DFT results

At the PBEsol+DMFT level, TaTi3Pt2Al6 (space group P3m1) shows a linear specific heat coefficient γ of 32.47 mJ/(mol K²). According to DFT-r2SCAN, AlGa3N4 (space group Cm) has a mean atomic volume Vat (T = 300 K) of 11.23 Å³ per atom, a density at room temperature of 5.40 g/cm^3, a static bulk modulus of 201 GPa, a bulk modulus (0 K) of 196 GPa, a bulk modulus (300 K) of 195 GPa and a constant-pressure heat capacity at room temperature of 136.0 J/(mol K). According to PBEsol+DMFT, Al6CoGe2 (space group P-6) (under uniaxial strain of -4.5% in the [11-20] direction, other dimensions fixed) has a linear specific heat coefficient γ of 7.011 mJ/(mol K²). According to r2SCAN+rVV10, a-Al0.57Hf0.43O1.59N0.084 (remark: a learned potential made the glass) has a vibrational contribution to the entropy at room temperature of 1.96 k_B per atom and a zero-point energy of 80.2 meV/atom. According to DFT-r2SCAN, Ag3PdCa6 (space group P21/m) has a hull distance of 71 meV/atom, a cohesive energy of the solid of 2.81 eV/atom, a density of states at the Fermi level of 0.59 per eV per atom, a bare Sommerfeld coefficient of 13.8 mJ/(mol K²) and a density ρ of 3.77 g/cm^3. At the DFT-r2SCAN level, Ba3ScRhO6 (space group R-3c) shows a CV,m at 50 K of 47 J/(mol K), a CV,m at 100 K of 110 J/(mol K), a CV,m at 200 K of 191 J/(mol K), a CV,m at 298 K of 229 J/(mol K), a CV,m at 600 K of 261 J/(mol K) and a CV,m at 1000 K of 270 J/(mol K). According to PBEsol+DMFT, IrRu (space group C2/m) has a linear specific heat coefficient γ of 4.652 mJ/(mol K²). Experiment gives P (white (yellow) phosphorus, I-43m) a standard entropy of 41.1 J/(mol K) (298.15 K). According to r2SCAN+rVV10, rhombohedral phosphorus (P) has a S_vib at 50 K of 0.8 J/(mol K), a S_vib at 100 K of 4.5 J/(mol K), a S_vib at 200 K of 14.3 J/(mol K), a S_vib at 298 K of 22.3 J/(mol K), a S_vib at 600 K of 38.4 J/(mol K) and a S_vib at 1000 K of 50.9 J/(mol K).